* SrPbTi2O6 (Amm2, #38), substrate: Fe(001): r2SCAN in-plane strain for the best simple epitaxial match to the iron (001) substrate 3.9 %, minimum matching area on Fe(001) within 2% lattice mismatch 115 Å²